Calculated properties

At the r2SCAN+rVV10 level, Ag<sub>3</sub>GeTe<sub>4</sub> (I-42m) shows a formation enthalpy of -0.04 eV atom⁻¹.
At the DFT-r2SCAN level, LaB2C2 (P4/mbm) (spin-orbit: if heavy) shows an ω<sub>ln</sub> of 36.8 meV, a London magnetic penetration depth of the defect-free crystal (r2SCAN plus any SOC correction) of 49 nm, a clean-limit coherence length (r2SCAN, with any SOC correction) of 5441 nm and a product λ⟨ω²⟩ of EPC constant and mean square phonon frequency in r2SCAN, with any SOC correction of 1037 meV².
At the r2SCAN+U+rVV10 level, CsTlCo<sub>2</sub>Cl<sub>8</sub> (P-1) shows an energy separation to the next valence band of the same spin of 0.01 eV.
According to r2SCAN+rVV10, KGdZnTe<sub>3</sub> (Cmcm) has a ΔE<sub>hull</sub> of 15 meV per atom, an energy of cohesion of 3.66 eV atom⁻¹, a density of 5.45 g/cm³ and a ΔE<sub>f</sub> with SOC of -1.248 eV atom⁻¹.